DFT results

La2PtO4 [Cmce], holes by HSE06 + spin-orbit coupling → peak thermoelectric power factor per relaxation time at 300 K 20 ×10¹⁰ W/(m K² s), peak thermoelectric power factor per relaxation time at 600 K 45 ×10¹⁰ W/(m K² s), peak thermoelectric power factor per relaxation time at 900 K 57 ×10¹⁰ W/(m K² s)
Ba2MgAsP [No. 36], p-type transport by r²SCAN + spin-orbit coupling → peak thermoelectric power factor per relaxation time at 300 K 7.0 ×10¹⁰ W/(m K² s), peak thermoelectric power factor per relaxation time at 600 K 18 ×10¹⁰ W/(m K² s), peak thermoelectric power factor per relaxation time at 900 K 25 ×10¹⁰ W/(m K² s)
BaSrZnAs2 [No. 36], electrons as charge carriers by r²SCAN + spin-orbit coupling (remark: The undoped crystal's own electrons and holes change the coefficient by 10 μV/K or more up to 10¹⁸ per cm³ at 900 K, and the second set's often at heavier doping and lower temperature too. Those values hang on the gap, and on giving electrons and holes the same relaxation time. r2SCAN usually makes a gap too narrow. HSE06 gives these bands a gap of 1.08 eV) → peak thermoelectric power factor per relaxation time at 300 K 5.4 ×10¹⁰ W/(m K² s), peak thermoelectric power factor per relaxation time at 600 K 13 ×10¹⁰ W/(m K² s), peak thermoelectric power factor per relaxation time at 900 K 21 ×10¹⁰ W/(m K² s)
BaF4 [No. 11], electrons as charge carriers by r²SCAN + spin-orbit coupling → peak thermoelectric power factor per relaxation time at 300 K 57 ×10¹⁰ W/(m K² s), peak thermoelectric power factor per relaxation time at 600 K 41 ×10¹⁰ W/(m K² s), peak thermoelectric power factor per relaxation time at 900 K 30 ×10¹⁰ W/(m K² s)
α-PbF2, electrons as charge carriers by r²SCAN + spin-orbit coupling → maximum power factor divided by relaxation time at 300 K with a Seebeck coefficient magnitude of at least 100 μV/K 15 ×10¹⁰ W/(m K² s)
AgBi4F13 [I-4], electrons by r²SCAN + spin-orbit coupling (remark: The electrons are so heavy that they may hop rather than move in bands, which the calculation assumes) → peak thermoelectric power factor per relaxation time at 300 K 11 ×10¹⁰ W/(m K² s), peak thermoelectric power factor per relaxation time at 600 K 14 ×10¹⁰ W/(m K² s), peak thermoelectric power factor per relaxation time at 900 K 15 ×10¹⁰ W/(m K² s)
half-Heusler TiPtSn, electrons as charge carriers by r²SCAN + spin-orbit coupling (remark: The undoped crystal's own electrons and holes change the coefficient by 10 μV/K or more up to 10¹⁸ per cm³ at 600 K and up to 10¹⁹ at 900 K, and the second set's often at heavier doping and lower temperature too. Those values hang on the gap, and on giving electrons and holes the same relaxation time) → peak thermoelectric power factor per relaxation time at 300 K 23 ×10¹⁰ W/(m K² s), peak thermoelectric power factor per relaxation time at 600 K 57 ×10¹⁰ W/(m K² s), peak thermoelectric power factor per relaxation time at 900 K 74 ×10¹⁰ W/(m K² s)
Mg5Pd10Si16 [No. 216], p-type transport by r²SCAN + spin-orbit coupling (remark: The undoped crystal's own electrons and holes change the coefficient by 10 μV/K or more up to 10²¹ per cm³ at 300 K, up to 10²¹ at 600 K and up to 10²¹ at 900 K, and the second set's often at heavier doping and lower temperature too. Those values, of which some even have their sign reversed, hang on the overlap, and on giving electrons and holes the same relaxation time. HSE06 gives these bands no gap) → peak thermoelectric power factor per relaxation time at 300 K 7.7 ×10¹⁰ W/(m K² s), peak thermoelectric power factor per relaxation time at 600 K 0.0088 ×10¹⁰ W/(m K² s)
NbO2 [No. 88], p-type transport by HSE06 + spin-orbit coupling → peak thermoelectric power factor per relaxation time at 300 K 12 ×10¹⁰ W/(m K² s), peak thermoelectric power factor per relaxation time at 600 K 22 ×10¹⁰ W/(m K² s), peak thermoelectric power factor per relaxation time at 900 K 27 ×10¹⁰ W/(m K² s)
α-Si3N4, p-type transport by HSE06 + spin-orbit coupling → peak thermoelectric power factor per relaxation time at 300 K 17 ×10¹⁰ W/(m K² s), peak thermoelectric power factor per relaxation time at 600 K 23 ×10¹⁰ W/(m K² s), peak thermoelectric power factor per relaxation time at 900 K 25 ×10¹⁰ W/(m K² s)
CuGeON [Pmc21], electrons by r²SCAN + spin-orbit coupling → maximum power factor divided by relaxation time at 600 K with a Seebeck coefficient magnitude of at least 100 μV/K 8.4 ×10¹⁰ W/(m K² s), maximum power factor divided by relaxation time at 900 K with a Seebeck coefficient magnitude of at least 100 μV/K 18 ×10¹⁰ W/(m K² s)
KMgCl3 [No. 127], electrons as charge carriers by r²SCAN + spin-orbit coupling → peak thermoelectric power factor per relaxation time at 300 K 2.7 ×10¹⁰ W/(m K² s), peak thermoelectric power factor per relaxation time at 600 K 7.4 ×10¹⁰ W/(m K² s), peak thermoelectric power factor per relaxation time at 900 K 13 ×10¹⁰ W/(m K² s)
Ba2ZrS4 [I4/mmm], holes by HSE06 + spin-orbit coupling → maximum power factor divided by relaxation time at 300 K with a Seebeck coefficient magnitude of at least 100 μV/K 15 ×10¹⁰ W/(m K² s)
Ba(AsF6)F [No. 2], p-type transport by HSE06 + spin-orbit coupling → peak thermoelectric power factor per relaxation time at 300 K 13 ×10¹⁰ W/(m K² s), peak thermoelectric power factor per relaxation time at 600 K 15 ×10¹⁰ W/(m K² s), peak thermoelectric power factor per relaxation time at 900 K 16 ×10¹⁰ W/(m K² s)
Ba5P4 [Cmce], holes by HSE06 + spin-orbit coupling → peak thermoelectric power factor per relaxation time at 300 K 6.8 ×10¹⁰ W/(m K² s), peak thermoelectric power factor per relaxation time at 600 K 15 ×10¹⁰ W/(m K² s), peak thermoelectric power factor per relaxation time at 900 K 21 ×10¹⁰ W/(m K² s)
K2SrCdSb2 [No. 26], electrons as charge carriers by HSE06 + spin-orbit coupling → maximum power factor divided by relaxation time at 600 K with a Seebeck coefficient magnitude of at least 100 μV/K 4.1 ×10¹⁰ W/(m K² s), maximum power factor divided by relaxation time at 900 K with a Seebeck coefficient magnitude of at least 100 μV/K 11 ×10¹⁰ W/(m K² s)
Zn5In2S8 [No. 119], p-type transport by r²SCAN + spin-orbit coupling → peak thermoelectric power factor per relaxation time at 300 K 17 ×10¹⁰ W/(m K² s), peak thermoelectric power factor per relaxation time at 600 K 38 ×10¹⁰ W/(m K² s), peak thermoelectric power factor per relaxation time at 900 K 47 ×10¹⁰ W/(m K² s)
ullmannite-type IrSbSe [P213], electrons by HSE06 + spin-orbit coupling → peak thermoelectric power factor per relaxation time at 300 K 23 ×10¹⁰ W/(m K² s), peak thermoelectric power factor per relaxation time at 600 K 60 ×10¹⁰ W/(m K² s), peak thermoelectric power factor per relaxation time at 900 K 85 ×10¹⁰ W/(m K² s)
NaScCl4 [Pbcn], holes by HSE06 + spin-orbit coupling (remark: The holes are so heavy that they may hop rather than move in bands, which the calculation assumes) → peak thermoelectric power factor per relaxation time at 600 K 6.7 ×10¹⁰ W/(m K² s), peak thermoelectric power factor per relaxation time at 900 K 6.8 ×10¹⁰ W/(m K² s)
BaCuScSe3 [No. 63], p-type transport by r²SCAN + spin-orbit coupling (remark: The undoped crystal's own electrons and holes change the coefficient by 10 μV/K or more up to 10¹⁸ per cm³ at 900 K, and the second set's often at heavier doping and lower temperature too. Those values hang on the gap, and on giving electrons and holes the same relaxation time. r2SCAN usually makes a gap too narrow. HSE06 gives these bands a gap of 1.37 eV) → maximum power factor divided by relaxation time at 300 K with a Seebeck coefficient magnitude of at least 100 μV/K 3.5 ×10¹⁰ W/(m K² s)
Be2Si2As3P [C2], holes by r²SCAN + spin-orbit coupling → peak thermoelectric power factor per relaxation time at 300 K 11 ×10¹⁰ W/(m K² s), peak thermoelectric power factor per relaxation time at 600 K 37 ×10¹⁰ W/(m K² s), peak thermoelectric power factor per relaxation time at 900 K 71 ×10¹⁰ W/(m K² s)
BaSn3Te4 [No. 65], electrons as charge carriers by r²SCAN + spin-orbit coupling (remark: The undoped crystal's own electrons and holes change the coefficient by 10 μV/K or more up to 10¹⁸ per cm³ at 600 K and up to 10¹⁹ at 900 K, and the second set's often at heavier doping and lower temperature too. Those values hang on the gap, and on giving electrons and holes the same relaxation time. r2SCAN usually makes a gap too narrow. HSE06 gives these bands a gap of 0.41 eV) → peak thermoelectric power factor per relaxation time at 300 K 16 ×10¹⁰ W/(m K² s), peak thermoelectric power factor per relaxation time at 600 K 57 ×10¹⁰ W/(m K² s), peak thermoelectric power factor per relaxation time at 900 K 110 ×10¹⁰ W/(m K² s)
Hg3SiS2F6 [P-3m1], electrons by r²SCAN + spin-orbit coupling → peak thermoelectric power factor per relaxation time at 300 K 3.7 ×10¹⁰ W/(m K² s), peak thermoelectric power factor per relaxation time at 600 K 9.8 ×10¹⁰ W/(m K² s), peak thermoelectric power factor per relaxation time at 900 K 17 ×10¹⁰ W/(m K² s)
LuSBr [No. 59], p-type transport by r²SCAN + spin-orbit coupling → maximum power factor divided by relaxation time at 300 K with a Seebeck coefficient magnitude of at least 100 μV/K 6.1 ×10¹⁰ W/(m K² s)
monoclinic BaBiO3 [C2/m], electrons by HSE06 + spin-orbit coupling → peak thermoelectric power factor per relaxation time at 300 K 5.9 ×10¹⁰ W/(m K² s), peak thermoelectric power factor per relaxation time at 600 K 20 ×10¹⁰ W/(m K² s), peak thermoelectric power factor per relaxation time at 900 K 39 ×10¹⁰ W/(m K² s)
Pt3Ge [No. 140], p-type transport by r²SCAN + spin-orbit coupling (remark: The undoped crystal's own electrons and holes change the coefficient by 10 μV/K or more up to 10²¹ per cm³ at 300 K, up to 10²¹ at 600 K and up to 10²¹ at 900 K, and the second set's often at heavier doping and lower temperature too. Those values hang on the overlap, and on giving electrons and holes the same relaxation time. HSE06 gives these bands no gap) → peak thermoelectric power factor per relaxation time at 300 K 24 ×10¹⁰ W/(m K² s), peak thermoelectric power factor per relaxation time at 600 K 35 ×10¹⁰ W/(m K² s), peak thermoelectric power factor per relaxation time at 900 K 23 ×10¹⁰ W/(m K² s)
Ba3Mg2Cu2P4 [No. 164], p-type transport by r²SCAN + spin-orbit coupling (remark: The undoped crystal's own electrons and holes change the coefficient by 10 μV/K or more up to 10¹⁸ per cm³ at 300 K, up to 10¹⁹ at 600 K and up to 10²⁰ at 900 K, and the second set's often at heavier doping and lower temperature too. Those values hang on the gap, and on giving electrons and holes the same relaxation time. r2SCAN usually makes a gap too narrow. HSE06 gives these bands a gap of 0.72 eV) → maximum power factor divided by relaxation time at 900 K with a Seebeck coefficient magnitude of at least 100 μV/K 22 ×10¹⁰ W/(m K² s)
Sb2Se3 [No. 43], electrons as charge carriers by HSE06 + spin-orbit coupling → maximum power factor divided by relaxation time at 300 K with a Seebeck coefficient magnitude of at least 100 μV/K 3.3 ×10¹⁰ W/(m K² s), maximum power factor divided by relaxation time at 600 K with a Seebeck coefficient magnitude of at least 100 μV/K 32 ×10¹⁰ W/(m K² s)
CuCd2GaTe4 [No. 121], p-type transport by r²SCAN + spin-orbit coupling (remark: The undoped crystal's own electrons and holes change the coefficient by 10 μV/K or more up to 10¹⁹ per cm³ at 900 K, and the second set's often at heavier doping and lower temperature too. Those values hang on the gap, and on giving electrons and holes the same relaxation time. r2SCAN usually makes a gap too narrow. HSE06 gives these bands a gap of 1.09 eV) → peak thermoelectric power factor per relaxation time at 300 K 5.6 ×10¹⁰ W/(m K² s), peak thermoelectric power factor per relaxation time at 600 K 16 ×10¹⁰ W/(m K² s), peak thermoelectric power factor per relaxation time at 900 K 29 ×10¹⁰ W/(m K² s)
BaAu2P4 [No. 70], electrons as charge carriers by HSE06 + spin-orbit coupling → peak thermoelectric power factor per relaxation time at 300 K 13 ×10¹⁰ W/(m K² s), peak thermoelectric power factor per relaxation time at 600 K 37 ×10¹⁰ W/(m K² s), peak thermoelectric power factor per relaxation time at 900 K 57 ×10¹⁰ W/(m K² s)
PdGeS3 [No. 12], electrons as charge carriers by HSE06 + spin-orbit coupling → maximum power factor divided by relaxation time at 600 K with a Seebeck coefficient magnitude of at least 100 μV/K 29 ×10¹⁰ W/(m K² s)
MgAl10O16 [No. 160], electrons as charge carriers by r²SCAN + spin-orbit coupling → peak thermoelectric power factor per relaxation time at 300 K 2.6 ×10¹⁰ W/(m K² s), peak thermoelectric power factor per relaxation time at 600 K 7.3 ×10¹⁰ W/(m K² s), peak thermoelectric power factor per relaxation time at 900 K 13 ×10¹⁰ W/(m K² s)